DFT results

Q: What does r2SCAN give for Ba2ZnSn3 (space group Pmm2)?
A: The colour CIELAB (L*) is 74, the colour CIELAB (a*) is -2, the colour CIELAB (b*) is 5 and the colour CIELAB (C*) is 6.

Q: What does r2SCAN give for ZnIn4 (space group I4/m)?
A: The quadrupole coupling size (In) is 5.92 MHz and the highest NQR line (In) is 0.977 MHz.

Task: estimate the r2SCAN+U shifted to the HSE06 gap result for AgVF5 (space group C2/c).
Answer: refractive index at long wavelengths 1.74, electronic permittivity 3.02, refractive index at 589 nm 1.85, birefringence at long wavelengths 0.323, birefringence at 589 nm 0.497 and onset of direct absorption at 1 per μm 2.41 eV

Q: What does HSE06 give for Ba3NiO4 (space group R-3c) (+2% uniaxial strain along [0001])?
A: The largest spin moment on one atom is 1.484 μB.

Q: What does r2SCAN give for RhAuGa4 (space group Imma)?
A: The volume is 17.7 Å³ per atom.

Q: What does AMSET without the carriers' screening of phonons (r2SCAN's bands fitted to HSE06's, with spin-orbit coupling) give for Li2CdGeS4 (space group Pmn21) (temperature: 300, bands: hse06, carriers: holes, doping: 19)?
A: The Seebeck coefficient with 10¹⁹ holes per cm³ at 300 K by AMSET is 334 μV/K.

Task: estimate the r2SCAN+rVV10 result for Ba2ZnBi2 (space group Cmc21).
Answer: hole mass (along a) 0.11 m_e, hole mass (along b) 0.53 m_e and hole mass (along c) 0.80 m_e

Task: estimate the r2SCAN+rVV10 result for C17H17NO3 (space group P21/m).
Answer: energy above hull 240 meV/atom, cohesive energy 4.97 eV/atom and density 1.43 g/cm³

Q: What does revPBE0 give for BaP3 (space group P21/c)?
A: The onset of strong absorption (10 per μm) is 3.188 eV, the reflectance at 589 nm is 24.96 %, the refractive index at 589 nm is 2.997, the extinction coefficient at 589 nm is 0.000, the refractive index at 193 nm is 2.310 and the extinction coefficient at 193 nm is 1.895.

Task: estimate the r2SCAN result for the 193Ir Mössbauer spectrum of Ni14IrGa (space group Amm2).
Answer: isomer shift against Ir metal (Ir) 0.75 mm/s

Task: estimate the r2SCAN result for YNiIn5 (space group P4/mmm).
Answer: density 7.662 g/cm³, mean distance to the nearest neighbour 2.859 Å, lattice constant a 4.581 Å, lattice constant c 7.454 Å and mean distance from the Ni site to its 8 nearest neighbours 2.712 Å

Q: What does r2SCAN give for the (100) surface of CaAuGa (space group Imm2) (9.0 Å film)?
A: The surface energy is 1.03 J/m².

Q: What does r2SCAN give for the point defect Ge_Te in a-Te–O (33.3 at.% Te and 66.7 at.% O) (mean over sites) (remark: the same calculation in HSE06 failed its lab check; a learned potential made the glass)?
A: The transition level above valence band (+1/0) is 0.28 eV, the transition level above valence band (0/-1) is 2.54 eV, the transition level above valence band (-1/-2) is 1.26 eV and the transition level above valence band (0/-2) is 1.90 eV.

Q: What does r2SCAN give for Fe2Ga (space group P-62m)?
A: The mean Bader charge (Fe) is 0.07 e and the mean Bader charge (Ga) is -0.15 e.

Q: What does r2SCAN give for LaPt2Si2 (space group P4/nmm)?
A: The reflectance (450 nm) is 39 %, the reflectance (550 nm) is 42 %, the reflectance (633 nm) is 48 % and the reflectance (650 nm) is 48 %.

Q: What does G0W0 with the Bethe-Salpeter equation (from r2SCAN) give for N-melilite (Y2Si3O3N4)?
A: The energy of the lowest direct exciton by G0W0 and the Bethe-Salpeter equation is 4.95 eV and the theoretical binding energy of the exciton that the optical gap counts is 0.59 eV.

Q: What does MS2 give for perovskite TbScO3?
A: The formation energy is -3.66 eV per atom.

Q: What does r2SCAN+U and HSE06 give for NiCoV4O12 (space group P1)?
A: The strongest infrared line is 669 cm-1, the strongest infrared line's intensity is 9122 km/mol, the total infrared intensity is 20184 km/mol and the highest polar longitudinal frequency is 1039 cm-1.

Q: What does r2SCAN give for Fe3Sn4 (space group C2/m)?
A: The net magnetic moment is 0.00 μB per atom.

Q: What does r2SCAN with independent particles and HSE06's gap, at long wavelengths give for Si3F10 (space group P1)?
A: The long-wave birefringence by independent particles is 0.144 and the long-wave refractive index by independent particles is 1.34.

Task: estimate the r2SCAN result for Cr3Pd (space group Pm-3n).
Answer: volume 14.4 Å³ per atom

Task: estimate the r2SCAN result for stillwellite-type SrBPO5 (at 300 K).
Answer: median free path (heat carriers) 2.6 nm, median speed (heat carriers) 2.9 km/s and median lifetime (heat carriers) 0.97 ps

Q: What does r2SCAN give for NbMnRuSn (space group F-43m)?
A: The wavelength (dip in reflectance) is 700 nm and the reflectance (dip in reflectance) is 48 %.

Q: What does PBEsol give for ε-Au3In (-3% uniaxial strain along [001])?
A: The density of states within about 0.2 eV of the Fermi level is 0.328 states/eV per atom and the uniaxial stress, positive in tension is -1.882 GPa.

Q: What does WC give for ScInAl2N4 (space group P2/m)?
A: The volume is 10.1 Å³ per atom.

Task: estimate the PET-OMAD-S (machine-learned potential) result for Ca3Mg3Ga2 (space group P-62m).
Answer: shear modulus (Hill average) 15.87 GPa, Young's modulus (Hill average) 40.99 GPa, elastic constant C11 56.01 GPa, elastic constant C12 19.38 GPa, elastic constant C13 28.19 GPa and elastic constant C33 35.12 GPa

Q: What does PBEsol give for ZnGeN2 (space group P63/mmc)?
A: The lowest optical phonon at the zone centre (negative if imaginary) is -57.49 cm⁻¹.

Task: estimate the r2SCAN result for Hf6Sn2As (space group P-62m).
Answer: formation energy -0.59 eV per atom

Q: What does LDA give for calcium titanate-type MgAl2O4 (+1.5% uniaxial strain along [100])?
A: The theoretical smallest direct gap is 5.109 eV.

Q: What does r2SCAN give for NbW2Cr (space group F-43m)?
A: The absorption of a small sphere in water (400 to 700 nm) is 9.8 μm²/μm³ and the absorption of a small sphere in water (700 to 1350 nm) is 4.2 μm²/μm³.

Q: What does AM05 give for Y2FeZnC (space group P4/mmm) (remark: without LO-TO splitting)?
A: The highest zone-center phonon frequency is 769 cm⁻¹.

Task: estimate the HSE06 result for the (10-10) facet of Mg6ZnIn2 (space group P-62m) (7.0 Å film).
Answer: work function 3.98 eV